DFT results

CaAlC (space group R-3m) by r2SCAN+rVV10 -> Fermi-level density of states 0.25 per eV per atom